Crystal; Space group; Case; Method; Remark; Result
B2 RhAl; Pm-3m, #221; at 6 GPa; r²SCAN; -; V/N 12.9 Å^3/atom
HfSiC2; R3m; +1.2% biaxial strain in the (0001) plane; r²SCAN; -; V/N 13.3 Å^3/atom
Ba2SO; P4/mmm, #123; -; GGA-PBEsol; -; V/N 27.0 Å^3/atom
InAl3As4; P-43m; -; GGA-PBEsol; -; "lowest optical-branch frequency at the BZ center (negative for an imaginary mode) 66.28 1/cm; κl,avg (300 K) 23.99 W/(m·K); orientation-averaged phonon thermal conductivity at room temperature for isotopically pure material 24.04 W/(m·K)"
RuAsTe; P21/c, #14; -; r²SCAN; -; formation energy -0.47 eV atom⁻¹
Ni2SSe; P-6m2; -; GGA-PBEsol; -; "D(E) averaged from about 0.2 eV below to about 0.2 eV above EF 0.622 states/eV per atom; average electron speed at the Fermi level 3.846 10⁵ m/s; Hill shear modulus 17.80 GPa; Hill Young's modulus EH 51.35 GPa; stiffness matrix element C11 192.0 GPa; stiffness matrix element C12 142.1 GPa"
ZnSiN2; R3m, #160; -1.5% biaxial strain in the (0001) plane; GGA-PBEsol; -; "stiffness matrix element C33 400.1 GPa; stiffness matrix element C44 75.87 GPa; strain energy per atom 6.749 meV atom⁻¹; ⟨σ∥⟩ (tension positive) -6.447 GPa; VRH Poisson's ratio 0.297; longitudinal acoustic velocity (polycrystalline average) 8.171 km s⁻¹"
TiGe; P63/mmc, #194; -; GGA-PBEsol; without LO-TO splitting; highest-frequency Γ mode without LO–TO splitting 331 1/cm